## rhombohedral CoLaH₆ (space group R3̄m, no. 166)
DFT (r2SCAN) results
volume of the conventional unit cell (hexagonal axes, Z = 3): 211.9 Å³

## Sc2Te3 (space group R-3)
DFT (r2SCAN) results
volume of the conventional unit cell (hexagonal axes, Z = 6): 917.5 Å³
volume per atom: 30.58 Å³

## monoclinic SnBaS₂ (space group P2₁/c, no. 14)
DFT (LDA) results
cell volume (Z = 4): 430.1 Å³

## rhombohedral Ga₇As₃Sb₄ (space group R3m, no. 160)
DFT (r2SCAN) results
conventional cell volume (hexagonal axes): 1101 Å³
number of atoms in the cell: 42
volume per atom: 26.21 Å³

## triclinic Ba₄Mn₄MoO₂₈P₇ (space group P1, no. 1)
r²SCAN+U results
unit cell volume: 596.6 Å³
number of formula units Z: 1

## trigonal Co₄MnP (space group P3m1, no. 156)
DFT (r2SCAN) results
volume of the unit cell: 66.06 Å³
number of formula units Z: 1
volume per atom: 11.01 Å³

## GdZnAsO (space group P4/nmm)
DFT (PBEsol) results
unit cell volume: 135.9 Å³
number of atoms in the cell: 8

## tetragonal Pt₂Ru₄MoTa (space group I4/mmm, no. 139)
optPBE-vdW results
unit cell volume (16 atoms): 239.2 Å³